First-principles data

r²SCAN run on Fe₃PtN (Pm3̄m) finished: site moments (Fe) = 2.66 μB, site moments (Pt) = 0.43 μB, site moments (N) = 0.04 μB